Computed values

compound	space group	case	functional	result
orthorhombic GaAlN2	No. 26	-	DFT-PBEsol	harmonic mean of the directional hole effective masses 0.601 m_e
rhombohedral Y2ZnO4	No. 160	(11-20) in-plane biaxial strain of -1.5%	DFT-PBE	energy difference ΔE with respect to the unstrained lattice 3.198 meV per atom; average in-plane stress (tensile positive) -2.127 GPa